Calculated properties

We ran r2SCAN meta-GGA on the Fe-Ni compound FeNi5 [Cmmm] and found that its largest atomic magnetic moment is 3.14 μ_B, its μ_0M is 1.20 T, its modulus of the electron spin polarization P(E_F) is 55 % and its ferromagnetic stabilization energy relative to the lowest competing magnetic order is 56 meV per magnetic atom.
When wurtzite BP [P63mc] is calculated with r2SCAN meta-GGA, the orientation-averaged linear CTE (100 K) is 0.3 ppm/K, the orientation-averaged linear CTE (200 K) is 1.7 ppm/K, the orientation-averaged linear CTE (300 K) is 3.1 ppm/K, the orientation-averaged linear CTE (400 K) is 4.1 ppm/K, the orientation-averaged linear CTE (500 K) is 4.8 ppm/K and the orientation-averaged linear CTE (700 K) is 5.4 ppm/K. As measured, BP (zincblende, F-43m) has a linear thermal expansion coefficient of 2.94 10⁻⁶/K.
When a (11-20)-oriented As3 Ga3 Te1 Zn1 surface [R3m] (against: TiO2) is calculated with band alignment (HSE06, as a correction to r²SCAN+rVV10), the HSE06 conduction band offset at the most stable surface relative to rutile TiO2 is 0.77 eV, the hole barrier height from rutile TiO2 (HSE06) is -3.01 eV and the min(CBO, VBO) with respect to rutile TiO2 (HSE06) is -3.01 eV.
We ran r2SCAN meta-GGA on the Ca-Mg-In compound CaMg5In6 [Immm] and found that its optical reflectivity R at 450 nm is 77 %, its optical reflectivity R at 550 nm is 76 %, its optical reflectivity R at 633 nm is 77 % and its optical reflectivity R at 650 nm is 77 %.
We ran r²SCAN+rVV10 on Cr1 Cu1 P2 Se6 [C2] and found that its ∂E_g/∂p is -51.6 meV/GPa, its calculated volumetric deformation potential of the energy gap is 1.39 eV, its calculated change in the smallest direct energy gap per unit volumetric strain is 0.18 eV, its relative change in magnetic moment per unit volumetric strain, (dM/M)/(dV/V) is 0.22 and its bulk modulus (K) is 27.0 GPa.
When an Al atom occupying a Mg lattice site in Ga1 Mg2 N4 Sb1 [Pmn21] (in equilibrium with the competing phases the host would decompose into) is calculated with r²SCAN with HSE06 band edges, the energy of defect formation with the Fermi level at the gap centre is 0.21 eV.
We ran MACE-MPA-0 (machine-learned potential) on PtCoGeSi [P4mm] and found that its bulk elastic modulus is 174 GPa.
We ran r2SCAN meta-GGA on the Ni-Pt compound Ni4Pt3 [Immm] and found that its C11 is 362 GPa, its C12 is 187 GPa, its C13 is 150 GPa, its C22 is 285 GPa, its C23 is 194 GPa and its C33 is 377 GPa.
When a Cl atom occupying an O lattice site in Ge1 O4 Zr1 [I41/a] is calculated with r²SCAN with HSE06 band edges, the (1+/1−) level relative to the valence band maximum is 4.83 eV.
When the barium magnesium antimonide Ba2MgSb2 [P-3m1] is calculated with HSE06+SOC (remark: doubtful: the k-points may have missed a band edge, or a crossing of bands), the calculated E_g is 0.24 eV.
We ran DFT (PBEsol) on the cobalt selenide Co2Se3 [P21/m] (-0.5% axial strain in the [001] direction) and found that its cell volume per atom is 16.2 Å^3/atom.
We ran r2SCAN meta-GGA on the calcium titanium oxide CaTi5O11 [Pnma] and found that its constant-volume specific heat capacity at 298 K is 0.694 J/(g K).
When a configurationally random alloy of (Ga0.625B0.375)2Se3 [Cc] is calculated with r2SCAN meta-GGA, the heat of formation is -0.45 eV per atom.
We ran r²SCAN+U on the gadolinium copper oxide Gd3CuO6 [P-1] and found that its bulk elastic modulus is 137 GPa.
We ran r²SCAN+rVV10 on C4 Ga4 Si1 [P63mc] and found that its density ρ is 5.53 g/cm3, its signed distance to the hull of all other phases (positive above) is 410 meV atom⁻¹ and its cohesive energy of the solid is 4.97 eV per atom.
We ran r²SCAN+rVV10 on C11H23N3OS2 [P-1] and found that its energy above the convex hull is 150 meV atom⁻¹, its cohesive energy of the solid is 4.21 eV per atom and its density ρ is 1.39 g/cm3.